Simulation summary

Compound, Symmetry, Method, Result
trigonal SnSi5 (tin silicide), P-3m1, PET-OMat-S (machine-learned potential), volume of the conventional unit cell 269.2 Å³; number of atoms in the cell 12
BaZrTe3, P63/mmc, GGA-PBE, volume of the conventional unit cell (10 atoms) 351.3 Å³; volume per atom 35.13 Å³
orthorhombic Y-Pd-Ag compound YPdAg, Cmcm, r²SCAN, volume of the conventional unit cell 245.4 Å³; number of formula units Z 4; volume per atom 20.45 Å³
tetragonal SiBr4, I-42m, PBEsol+D3, volume of the conventional unit cell (10 atoms) 300.9 Å³
monoclinic Ga2GeSiO7, Cm, DFT-LDA, volume of the conventional unit cell 231.5 Å³; number of atoms in the cell 22; volume per atom 10.52 Å³
tetragonal Zr-Ni-In compound Zr2Ni2In, P4/mbm, r²SCAN, volume of the conventional unit cell 171.3 Å³; number of atoms in the cell 10; volume per atom 17.13 Å³
orthorhombic SiO2, Cmc2_1, r2SCAN+rVV10, volume of the conventional unit cell (72 atoms) 1202 Å³; volume per atom 16.69 Å³
trigonal BaPb2P2 (barium lead phosphide), P-3m1, DFT-LDA, volume of the conventional unit cell (5 atoms) 144.5 Å³; volume per atom 28.90 Å³
tetragonal Ba-Au-Ga compound Ba2Au5Ga, I4mm, r²SCAN, volume of the conventional unit cell 433.1 Å³; number of formula units Z 2
monoclinic Se, C2, PBE+D3(BJ), volume of the conventional unit cell (6 atoms) 146.7 Å³
cubic Nb-V compound NbV, Pm-3m, GGA-PBEsol, volume of the conventional unit cell 30.59 Å³; number of formula units Z 1; volume per atom 15.30 Å³
tetragonal Ag2ZnSiS4, I-4, r²SCAN, volume of the conventional unit cell (Z = 2) 332.9 Å³